Calculated properties

According to DFT-PBEsol, CsKY2Cd2N4 [I-42m] has a unit cell volume of 461.3 Å³ and a number of atoms in the cell of 20.
At the DFT-r2SCAN level, La2Cu2O5 [P42/m] shows a unit cell volume (Z = 2) of 244.4 Å³.
According to r²SCAN+D4, P4S12 [No. 1] has a unit cell volume of 479.4 Å³ and a number of formula units Z of 1.
At the DFT (LDA) level, Mn2SSe [No. 99] shows a unit cell volume of 66.09 Å³ and a number of formula units Z of 1.
According to DFT-r2SCAN, ScGaAl2O6 [No. 146] has a unit cell volume (hexagonal axes, 30 atoms) of 286.2 Å³.
According to r²SCAN+SOC, Nb4Rh4Sn3Sb [No. 215] has a unit cell volume of 234.7 Å³, a number of formula units Z of 1 and a volume per atom of 19.56 Å³.
According to DFT-r2SCAN, UMn2 [No. 12] has a unit cell volume (Z = 2) of 104.3 Å³.
At the DFT-PBE level, vanadium dioxide(R) shows a unit cell volume (Z = 2) of 59.85 Å³.
According to DFT-r2SCAN, Mo8Pd [No. 139] has a unit cell volume of 281.8 Å³, a number of formula units Z of 2 and a volume per atom of 15.65 Å³.
According to GFN1-xTB (tight binding), ordered Ge0.75Sn0.25 [No. 164] has a unit cell volume (8 atoms) of 210.7 Å³.
According to DFT-r2SCAN, Rb2EuF5 [Pnma] has a unit cell volume of 584.0 Å³, a number of atoms in the cell of 32 and a volume per atom of 18.25 Å³.
According to DFT-PBE, Be2ScN2Cl [No. 187] has a unit cell volume (Z = 1) of 63.95 Å³ and a volume per atom of 10.66 Å³.